[HSE06+SOC] perrierite-type Sr₄Ti₅Si₄O₂₂ (space group No. 12), hole-type charge carriers (remark: The holes are so heavy that they may hop rather than move in bands, which the calculation assumes): Seebeck coefficient at 600 K (doping 1e+18 per cm³) = 726 μV/K, Seebeck coefficient at 600 K (doping 1e+19 per cm³) = 527 μV/K, Seebeck coefficient at 600 K (doping 1e+20 per cm³) = 328 μV/K, Seebeck coefficient at 600 K (doping 1e+21 per cm³) = 127 μV/K
[HSE06+SOC] Sr₂ScAlSe₅ (space group No. 36), hole-type charge carriers: Seebeck coefficient at 600 K (doping 1e+18 per cm³) = 600 μV/K, Seebeck coefficient at 600 K (doping 1e+19 per cm³) = 404 μV/K, Seebeck coefficient at 600 K (doping 1e+20 per cm³) = 218 μV/K, Seebeck coefficient at 600 K (doping 1e+21 per cm³) = 72 μV/K
[r²SCAN+SOC] trigonal HoH₃, hole-type charge carriers (remark: The undoped crystal's own electrons and holes change the coefficient by 10 μV/K or more up to 10¹⁹ per cm³ at 300 K, up to 10¹⁹ at 600 K and up to 10²⁰ at 900 K, and the second set's often at heavier doping and lower temperature too. Those values hang on the gap, and on giving electrons and holes the same relaxation time. r2SCAN usually makes a gap too narrow. In the DFT code and without spin-orbit coupling, HSE06 gives these bands a gap of 0.18 eV): Seebeck coefficient at 600 K (doping 1e+18 per cm³) = 15 μV/K, Seebeck coefficient at 600 K (doping 1e+19 per cm³) = 38 μV/K, Seebeck coefficient at 600 K (doping 1e+20 per cm³) = 85 μV/K
[r²SCAN+SOC] clinocervantite (SbO₂), conduction electrons: Seebeck coefficient at 600 K (doping 1e+18 per cm³) = -616 μV/K, Seebeck coefficient at 600 K (doping 1e+19 per cm³) = -418 μV/K, Seebeck coefficient at 600 K (doping 1e+20 per cm³) = -224 μV/K, Seebeck coefficient at 600 K (doping 1e+21 per cm³) = -64 μV/K
[HSE06+SOC] CdC₆O₄Cl₂·3H₂O (space group No. 15), conduction electrons: Seebeck coefficient at 600 K (doping 1e+18 per cm³) = -724 μV/K, Seebeck coefficient at 600 K (doping 1e+19 per cm³) = -525 μV/K, Seebeck coefficient at 600 K (doping 1e+20 per cm³) = -326 μV/K, Seebeck coefficient at 600 K (doping 1e+21 per cm³) = -124 μV/K
[r²SCAN+SOC] Sr₂Al₆O₁₁ (space group No. 58), conduction electrons: Seebeck coefficient at 600 K (doping 1e+18 per cm³) = -479 μV/K, Seebeck coefficient at 600 K (doping 1e+19 per cm³) = -284 μV/K, Seebeck coefficient at 600 K (doping 1e+20 per cm³) = -112 μV/K
[r²SCAN+SOC] Te2SO7 (space group Pmn21), electrons: Seebeck coefficient at 600 K (doping 1e+18 per cm³) = -715 μV/K, Seebeck coefficient at 600 K (doping 1e+19 per cm³) = -517 μV/K, Seebeck coefficient at 600 K (doping 1e+20 per cm³) = -322 μV/K, Seebeck coefficient at 600 K (doping 1e+21 per cm³) = -144 μV/K
[r²SCAN+SOC] CaMgSi₂O₆ (space group No. 15), hole-type charge carriers (remark: The holes are so heavy that they may hop rather than move in bands, which the calculation assumes): Seebeck coefficient at 600 K (doping 1e+18 per cm³) = 840 μV/K, Seebeck coefficient at 600 K (doping 1e+19 per cm³) = 641 μV/K, Seebeck coefficient at 600 K (doping 1e+20 per cm³) = 443 μV/K, Seebeck coefficient at 600 K (doping 1e+21 per cm³) = 246 μV/K
[HSE06+SOC] Sr₂MgH₆ (space group No. 164), conduction electrons: Seebeck coefficient at 600 K (doping 1e+18 per cm³) = -636 μV/K, Seebeck coefficient at 600 K (doping 1e+19 per cm³) = -438 μV/K, Seebeck coefficient at 600 K (doping 1e+20 per cm³) = -245 μV/K, Seebeck coefficient at 600 K (doping 1e+21 per cm³) = -87 μV/K
[HSE06+SOC] Ca₂Ga₂SiO₆(OH)₂ (space group No. 121), hole-type charge carriers (remark: The holes are so heavy that they may hop rather than move in bands, which the calculation assumes): Seebeck coefficient at 600 K (doping 1e+18 per cm³) = 819 μV/K, Seebeck coefficient at 600 K (doping 1e+19 per cm³) = 621 μV/K, Seebeck coefficient at 600 K (doping 1e+20 per cm³) = 422 μV/K, Seebeck coefficient at 600 K (doping 1e+21 per cm³) = 221 μV/K
[r²SCAN+SOC] MgS2 (space group Pa-3), holes: Seebeck coefficient at 600 K (doping 1e+18 per cm³) = 727 μV/K, Seebeck coefficient at 600 K (doping 1e+19 per cm³) = 529 μV/K, Seebeck coefficient at 600 K (doping 1e+20 per cm³) = 331 μV/K, Seebeck coefficient at 600 K (doping 1e+21 per cm³) = 142 μV/K
[HSE06+SOC] ordered Hg₀.₅Cd₀.₅Te (space group No. 31), conduction electrons: Seebeck coefficient at 600 K (doping 1e+18 per cm³) = -215 μV/K, Seebeck coefficient at 600 K (doping 1e+19 per cm³) = -84 μV/K
[r²SCAN+SOC] ordered Ga₀.₂Al₀.₈Sb (space group No. 44), hole-type charge carriers (remark: The undoped crystal's own electrons and holes change the coefficient by 10 μV/K or more up to 10¹⁸ per cm³ at 900 K, and the second set's often at heavier doping and lower temperature too. Those values hang on the gap, and on giving electrons and holes the same relaxation time. r2SCAN usually makes a gap too narrow. HSE06 gives these bands a gap of 1.38 eV): Seebeck coefficient at 600 K (doping 1e+18 per cm³) = 524 μV/K, Seebeck coefficient at 600 K (doping 1e+19 per cm³) = 328 μV/K, Seebeck coefficient at 600 K (doping 1e+20 per cm³) = 154 μV/K, Seebeck coefficient at 600 K (doping 1e+21 per cm³) = 54 μV/K
[HSE06+SOC] NaBaBO₃ (space group No. 12), conduction electrons: Seebeck coefficient at 600 K (doping 1e+18 per cm³) = -515 μV/K, Seebeck coefficient at 600 K (doping 1e+19 per cm³) = -318 μV/K, Seebeck coefficient at 600 K (doping 1e+20 per cm³) = -140 μV/K
[HSE06+SOC] NaBrO3 (space group P213), holes (remark: The holes are so heavy that they may hop rather than move in bands, which the calculation assumes): Seebeck coefficient at 600 K (doping 1e+18 per cm³) = 828 μV/K, Seebeck coefficient at 600 K (doping 1e+19 per cm³) = 630 μV/K, Seebeck coefficient at 600 K (doping 1e+20 per cm³) = 431 μV/K, Seebeck coefficient at 600 K (doping 1e+21 per cm³) = 228 μV/K
[r²SCAN+SOC] BiMg₂ScO₆ (space group No. 146), hole-type charge carriers: Seebeck coefficient at 600 K (doping 1e+18 per cm³) = 872 μV/K, Seebeck coefficient at 600 K (doping 1e+19 per cm³) = 673 μV/K, Seebeck coefficient at 600 K (doping 1e+20 per cm³) = 475 μV/K, Seebeck coefficient at 600 K (doping 1e+21 per cm³) = 279 μV/K
[r²SCAN+SOC] Cu₂HgGeTeSe₃ (space group No. 8), hole-type charge carriers (remark: The undoped crystal's own electrons and holes change the coefficient by 10 μV/K or more up to 10¹⁹ per cm³ at 300 K, up to 10²⁰ at 600 K and up to 10²⁰ at 900 K, and the second set's often at heavier doping and lower temperature too. Those values, of which some even have their sign reversed, hang on the overlap, and on giving electrons and holes the same relaxation time. r2SCAN can close a real gap. HSE06 gives these bands a gap of 0.38 eV): Seebeck coefficient at 600 K (doping 1e+18 per cm³) = -50 μV/K, Seebeck coefficient at 600 K (doping 1e+19 per cm³) = -24 μV/K, Seebeck coefficient at 600 K (doping 1e+20 per cm³) = 143 μV/K, Seebeck coefficient at 600 K (doping 1e+21 per cm³) = 103 μV/K
[HSE06+SOC] orthorhombic LiBH₄, hole-type charge carriers: Seebeck coefficient at 600 K (doping 1e+18 per cm³) = 816 μV/K, Seebeck coefficient at 600 K (doping 1e+19 per cm³) = 618 μV/K, Seebeck coefficient at 600 K (doping 1e+20 per cm³) = 422 μV/K, Seebeck coefficient at 600 K (doping 1e+21 per cm³) = 239 μV/K
[r²SCAN+SOC] CuTaO₃ (space group No. 12), hole-type charge carriers (remark: The undoped crystal's own electrons and holes change the coefficient by 10 μV/K or more up to 10¹⁸ per cm³ at 900 K, and the second set's often at heavier doping and lower temperature too. Those values hang on the gap, and on giving electrons and holes the same relaxation time. r2SCAN usually makes a gap too narrow. HSE06 gives these bands a gap of 2.84 eV; The holes are so heavy that they may hop rather than move in bands, which the calculation assumes): Seebeck coefficient at 600 K (doping 1e+18 per cm³) = 839 μV/K, Seebeck coefficient at 600 K (doping 1e+19 per cm³) = 641 μV/K, Seebeck coefficient at 600 K (doping 1e+20 per cm³) = 442 μV/K, Seebeck coefficient at 600 K (doping 1e+21 per cm³) = 242 μV/K
[HSE06+SOC] Li₂B₄O₇ (space group No. 110), hole-type charge carriers (remark: The holes are so heavy that they may hop rather than move in bands, which the calculation assumes): Seebeck coefficient at 600 K (doping 1e+18 per cm³) = 796 μV/K, Seebeck coefficient at 600 K (doping 1e+19 per cm³) = 597 μV/K, Seebeck coefficient at 600 K (doping 1e+20 per cm³) = 398 μV/K, Seebeck coefficient at 600 K (doping 1e+21 per cm³) = 195 μV/K
[r²SCAN+SOC] Pm2O3 (space group P-3m1), holes: Seebeck coefficient at 600 K (doping 1e+18 per cm³) = 801 μV/K, Seebeck coefficient at 600 K (doping 1e+19 per cm³) = 603 μV/K, Seebeck coefficient at 600 K (doping 1e+20 per cm³) = 409 μV/K, Seebeck coefficient at 600 K (doping 1e+21 per cm³) = 235 μV/K
[HSE06+SOC] SrAg₂V₄O₁₂ (space group No. 125), conduction electrons (remark: The electrons are so heavy that they may hop rather than move in bands, which the calculation assumes): Seebeck coefficient at 600 K (doping 1e+18 per cm³) = -799 μV/K, Seebeck coefficient at 600 K (doping 1e+19 per cm³) = -601 μV/K, Seebeck coefficient at 600 K (doping 1e+20 per cm³) = -402 μV/K, Seebeck coefficient at 600 K (doping 1e+21 per cm³) = -203 μV/K
[HSE06+SOC] LiSO3F (space group C2/m), electrons: Seebeck coefficient at 600 K (doping 1e+18 per cm³) = -524 μV/K, Seebeck coefficient at 600 K (doping 1e+19 per cm³) = -328 μV/K, Seebeck coefficient at 600 K (doping 1e+20 per cm³) = -147 μV/K
[r²SCAN+SOC] Sr₆TeSe₂S₃ (space group No. 12), hole-type charge carriers: Seebeck coefficient at 600 K (doping 1e+18 per cm³) = 566 μV/K, Seebeck coefficient at 600 K (doping 1e+19 per cm³) = 369 μV/K, Seebeck coefficient at 600 K (doping 1e+20 per cm³) = 185 μV/K, Seebeck coefficient at 600 K (doping 1e+21 per cm³) = 50 μV/K